compound & symmetry & functional & result \\
\hline
trigonal Ir1 Zn6 Zr2 & P$\bar{3}$m1 & r2SCAN meta-GGA & first-neighbor distance r(Ir–Zn) 2.50 Å; first-neighbor distance r(Zr–Zn) 2.92 Å \\
tetragonal Cu1 Pb5 Y1 & P4/mmm & r²SCAN-L & density of states within about 0.2 eV of the Fermi energy 0.506 states/eV per atom \\